Computed values

Formula, Space group, Functional, Volume-normalized absorption cross section of a small nanosphere in water (400–700 nm) [μm²/μm³], Volume-normalized absorption cross section of a small nanosphere in water (700–1350 nm) [μm²/μm³]
palladium copper antimonide Pd8Cu2Sb, "C2/m, no. 12", r2SCAN meta-GGA, 18, 4.2
Ti-Rh-Pd compound Ti5Rh6Pd, "Immm, no. 71", r2SCAN meta-GGA, 8.0, 3.7
La4N2S, "C2/m, no. 12", r2SCAN meta-GGA, 18, 12
Sr-Pt-Ga compound Sr2PtGa7, "P-4m2, no. 115", r2SCAN meta-GGA, 14, 6.3
La-Sc-Pt compound LaScPt2, "Amm2, no. 38", r2SCAN meta-GGA, 15, 8.3
Ca-Cu-Ga-Al compound Ca2Cu3GaAl4, "P-4m2, no. 115", r2SCAN meta-GGA, 22, 5.0
Ta3BC2, "I4/mmm, no. 139", r2SCAN meta-GGA, 14, 10
cesium cadmium fluoride Cs2CdF5, "P4/mmm, no. 123", r2SCAN meta-GGA, 15, 3.4
AlNb4C3 MAX phase, -, r2SCAN meta-GGA, 9.5, 2.5
Mg-Ag compound Mg3Ag8, "C2/m, no. 12", r2SCAN meta-GGA, 29, 0.79
calcium lanthanum selenide CaLaSe2, "I4_1/amd, no. 141", r²SCAN+rVV10, 11, 28
La5IrSe4, I4/mmm, r²SCAN+rVV10, 16, 18
TaNb3Ni2, Fmm2, r2SCAN meta-GGA, 12, 3.5
Ho-Mn compound Ho6Mn23, "Fm-3m, no. 225", r2SCAN meta-GGA, 18, 4.5
NiAl12, Im-3, r2SCAN meta-GGA, 5.2, 1.3
gold tin germanide Au5SnGe, "P4/mmm, no. 123", r2SCAN meta-GGA, 15, 3.5